Compound	Space group	Method	Result
W	Im-3m	SevenNet-0 (machine-learned potential)	unit cell volume 32.46 Å³; number of atoms in the cell 2
orthorhombic antiperovskite Ca3SiO	Pnma, orthorhombic	PET-MAD-S 1.6 (machine-learned potential)	unit-cell volume 414.8 Å³; number of atoms in the cell 20
Mg2Ga	C2/m, monoclinic	PBEsol	cell volume V 241.3 Å³; number of atoms in the cell 12
rutile-type WO2	-	revPBE	cell volume 68.27 Å³; number of atoms in the cell 6; volume per atom 11.38 Å³
LiCo5Al6	Cmmm, orthorhombic	r2SCAN	unit cell volume (24 atoms) 279.6 Å³; volume per atom 11.65 Å³
Dy4Pd5Bi4	P-43m, cubic	r2SCAN	unit cell volume 305.2 Å³; number of formula units Z 1; volume per atom 23.48 Å³
La2Rh3Sn5	Ibam, orthorhombic	r2SCAN	unit cell volume (40 atoms) 910.8 Å³; volume per atom 22.77 Å³
Li2MgSiTe4	I-4, tetragonal	r2SCAN+rVV10	volume of the unit cell 485.1 Å³; number of atoms in the cell 16; volume per atom 30.32 Å³
Hf2ZrTiO8	Pm	PET-MAD-S 1.6 (machine-learned potential)	conventional cell volume 135.2 Å³; number of formula units Z 1
Ta2GaC MAX phase	P63/mmc	r2SCAN+rVV10	cell volume 112.4 Å³; number of atoms in the cell 8
MnCr3O6	Ibca, orthorhombic	r2SCAN	unit-cell volume 804.0 Å³; number of atoms in the cell 80; volume per atom 10.05 Å³
LaRhBi2	I4/mmm, tetragonal	r2SCAN+rVV10	unit cell volume 424.5 Å³; number of atoms in the cell 16